Compound  Space group  Method  Result
InBO2  R3  r2SCAN  volume of the conventional unit cell (hexagonal axes, 36 atoms) 548.3 Å³
In2O  P63mc  MS-PBEl  volume of the conventional unit cell (Z = 2) 119.6 Å³
SnTe2  P-3m1  r2SCAN+rVV10  volume of the conventional unit cell (Z = 1) 92.50 Å³; volume per atom 30.83 Å³
Rb3CeAc2Te6  C2/m  r2SCAN+rVV10  volume of the conventional unit cell 1005 Å³; number of formula units Z 2
MoCo2B4  Immm  HSE06  volume of the conventional unit cell 111.6 Å³; number of atoms in the cell 14
AgScO2  P63/mmc  HSE06  volume of the conventional unit cell 110.8 Å³; number of atoms in the cell 8; volume per atom 13.85 Å³
L12 FePd3  Pm-3m  vdW-DF2  volume of the conventional unit cell (4 atoms) 64.72 Å³
EuYO3  P3m1  r2SCAN  volume of the conventional unit cell (5 atoms) 69.85 Å³
Hf2ZrMoN4  P3m1  PET-OMat-S (machine-learned potential)  volume of the conventional unit cell (Z = 1) 94.23 Å³; volume per atom 11.78 Å³
BiAuPdSn  P3m1  PBEsol  volume of the conventional unit cell (4 atoms) 89.45 Å³; volume per atom 22.36 Å³
CdTiSeO6  P312  MACE-MPA-0 (machine-learned potential)  volume of the conventional unit cell (9 atoms) 108.3 Å³; volume per atom 12.03 Å³
Si3P4  P63/m  PBEsol  volume of the conventional unit cell (14 atoms) 297.4 Å³
pilsenite (Bi4Te3)  R-3m  PBEsol  volume of the conventional unit cell (hexagonal axes) 708.2 Å³; number of atoms in the cell 21
MgZn(TeO3)2  R3  PBE  volume of the conventional unit cell (hexagonal axes) 528.3 Å³; number of formula units Z 3; volume per atom 17.61 Å³
LiBiTi2O6  R3  r2SCAN  volume of the conventional unit cell (hexagonal axes, 30 atoms) 343.4 Å³
NaCl-type NaI  -  PBE  volume of the conventional unit cell (Z = 4) 276.4 Å³
ordered Cs0.5Rb0.5LiTe  P4mm  MACE-MPA-0 (machine-learned potential)  volume of the conventional unit cell (6 atoms) 208.5 Å³; volume per atom 34.74 Å³
ScYO4  Cm  PBEsol  volume of the conventional unit cell (12 atoms) 138.3 Å³
AlB2-type YB2  P6/mmm  SevenNet-0 (machine-learned potential)  volume of the conventional unit cell (Z = 1) 36.55 Å³; volume per atom 12.18 Å³
Zn4PSe2I  I-42m  r2SCAN  volume of the conventional unit cell (16 atoms) 383.7 Å³
UH2Br2  C2/m  r2SCAN+rVV10  volume of the conventional unit cell (10 atoms) 179.5 Å³
TaNb2W5  Cmcm  PBEsol  volume of the conventional unit cell 520.6 Å³; number of atoms in the cell 32
TiNiGe2  Pmn21  PBEsol  volume of the conventional unit cell (Z = 2) 114.5 Å³; volume per atom 14.32 Å³
NbMoAg2Al4  P-4m2  r2SCAN+SOC  volume of the conventional unit cell 128.0 Å³; number of atoms in the cell 8; volume per atom 15.99 Å³
BaSn2  P-3m1  PBEsol  volume of the conventional unit cell 103.8 Å³; number of atoms in the cell 3
Ba2Ag4SbAs3  P-4m2  r2SCAN  volume of the conventional unit cell (10 atoms) 243.5 Å³
Ti5Rh6Cu  Immm  r2SCAN  volume of the conventional unit cell 345.4 Å³; number of atoms in the cell 24; volume per atom 14.39 Å³
AuSn2Bi  R3m  r2SCAN  volume of the conventional unit cell (hexagonal axes, 12 atoms) 328.6 Å³
ThZr3Sb  Cmcm  r2SCAN+rVV10  volume of the conventional unit cell (Z = 8) 1042 Å³
La2Pt3CuSn4  P-4m2  r2SCAN  volume of the conventional unit cell 224.7 Å³; number of formula units Z 1
CaMgSeTe  R3m  PBE  volume of the conventional unit cell (hexagonal axes) 318.5 Å³; number of formula units Z 3
GePdNi2Si2  P4mm  HSE06  volume of the conventional unit cell (6 atoms) 79.98 Å³; volume per atom 13.33 Å³